DFT results

## Hg3ZnSe4 in R3m
PBEsol results
lowest optical phonon frequency at Γ (imaginary shown as negative): 19.67 1/cm

## Sr4Cu in Pm-3m
r2SCAN results
elastic shear modulus: 7.3 GPa
Young's modulus: 19.1 GPa
Poisson's ratio ν: 0.31
D_calc: 2.93 g/cm³
bulk modulus of elasticity: 17.0 GPa
universal anisotropy index A^U: 0.98

## SrPtSi2 in R-3m
r2SCAN results
g(EF): 0.27 per eV per atom

## C12H14CdI2N2 in C2/c
r2SCAN+rVV10 results
cell volume per atom: 12.0 A^3/atom

## BaGeIrO6 in P312, temperature: 300 K
r2SCAN results
100 × F_cubic/F_harmonic at classical thermal displacements: 14
100 × τ_4ph⁻¹/τ_total⁻¹ for heat-carrying modes: 6
percentage of lattice thermal conductivity from wave-like tunnelling: 3

## Tl3Co2Cl8 in C2/m
r2SCAN+U+rVV10 results
N(EF) with SOC: 0.37 per eV per atom

## CaY5Al3 in P63/mcm
r2SCAN results
bulk elastic modulus: 53 GPa

## BaSr3Ag4 in Im-3m
r2SCAN results
interband contribution to ε2 at 0.5 eV: 34
interband contribution to ε2 at 0.75 eV: 7.3
interband contribution to ε2 at 1 eV: 4.4
interband contribution to ε2 at 1.25 eV: 2.7
interband contribution to ε2 at 1.5 eV: 2.5
interband contribution to ε2 at 2 eV: 7.7

## SrBi2Nb8O8F32 in P2
r2SCANh results
calculated band gap in the presence of spin-orbit coupling: 5.14 eV
D_calc: 3.89 g/cm³
formation energy with respect to competing phases: 40 meV per atom

## orthorhombic GeSe(100)/cubic MgS(100)
r2SCAN+rVV10 results
work of interfacial separation: 0.385 J/m2
minimum atom–atom distance between film and substrate: 3.05 Å
interfacial dipole: 0.160 eV

## Sc6PtSb2 in P-62m
r2SCAN results
principal EFG component Vzz at the Sb site: -0.48 ×10²¹ V/m²
asymmetry parameter η of the Sb EFG tensor: 0.00

## Zr5Al3C2 in Cmcm
r2SCAN results
net spin moment: 0.00 μB per atom